Simulation summary

AgZn7Al12 in R-3; r2SCAN; density of states at the Fermi level: 0.39 per eV per atom
BaInSn in Imm2, #44; r2SCAN; density of states at the Fermi level: 0.13 per eV per atom
Nb2VCo3 in P6_3/mmc, #194; r2SCAN; density of states at the Fermi level: 0.94 per eV per atom
NiPdGe in P4/nmm; r2SCAN; density of states at the Fermi level: 0.15 per eV per atom
Th3CmO8 in R-3m; r2SCAN; density of states at the Fermi level: 0.15 per eV per atom
La10In3Sn3 in P-62m, #189; r2SCAN; density of states at the Fermi level: 0.67 per eV per atom
Sc6As2S in C2/m, #12; r2SCAN; density of states at the Fermi level: 0.61 per eV per atom
Ca2RuAl3 in R-3m; r2SCAN; density of states at the Fermi level: 0.62 per eV per atom
IrPd3 in I4/mmm, #139; r2SCAN; density of states at the Fermi level: 1.47 per eV per atom
V4GeC2P in P-6m2; r2SCAN; density of states at the Fermi level: 0.67 per eV per atom
Nb4PTe4 in Pbam, #55; r2SCAN+rVV10; density of states at the Fermi level: 0.30 per eV per atom
PtGe13Si17P in Pm; r2SCAN; density of states at the Fermi level: 0.065 per eV per atom
ScMnSi2 in Pbam, #55; r2SCAN; density of states at the Fermi level: 0.29 per eV per atom
ScGa3 in R-3m, #166; r2SCAN; density of states at the Fermi level: 0.26 per eV per atom
Sr2Pt4In3Sb in P-4m2, #115; r2SCAN; density of states at the Fermi level: 0.34 per eV per atom
SrMg6Ag4 in P-6m2; r2SCAN; density of states at the Fermi level: 0.50 per eV per atom
YCu9Ag2 in R-3m, #166; r2SCAN; density of states at the Fermi level: 0.40 per eV per atom
V2Ru3Ga in P4/mmm, #123; r2SCAN; density of states at the Fermi level: 0.65 per eV per atom
BaZn5 in Pnma; r2SCAN; density of states at the Fermi level: 0.42 per eV per atom
Pt2TiAl in Pmmn, #59; r2SCAN; density of states at the Fermi level: 0.58 per eV per atom
BaSc2S3 in P-3m1; r2SCAN; density of states at the Fermi level: 0.45 per eV per atom
Y2Zn16Si in R3m, #160; r2SCAN; density of states at the Fermi level: 0.22 per eV per atom
YNi3AuB in P6/mmm, #191; r2SCAN; density of states at the Fermi level: 0.45 per eV per atom
LaCu3P2 in C2/m, #12; r2SCAN; density of states at the Fermi level: 0.13 per eV per atom
Zr4InSn in P4/mcc; r2SCAN; density of states at the Fermi level: 0.72 per eV per atom
Cs2RbCdF6 in Fm-3m, #225; r2SCAN; density of states at the Fermi level: 0.56 per eV per atom
ScRu2Sn in P4/mmm, #123; r2SCAN; density of states at the Fermi level: 0.46 per eV per atom
Li2CuAl2 in R-3m, #166; r2SCAN; density of states at the Fermi level: 0.16 per eV per atom
CaMn6Ge6 in Immm, #71; r2SCAN; density of states at the Fermi level: 0.41 per eV per atom
YMnGa4 in Cmcm, #63; r2SCAN; density of states at the Fermi level: 0.42 per eV per atom
Ba3Ca2Bi4 in C2/m, #12; r2SCAN+rVV10; density of states at the Fermi level: 0.25 per eV per atom
Rh3PdGe2 in Pmc21; r2SCAN; density of states at the Fermi level: 0.61 per eV per atom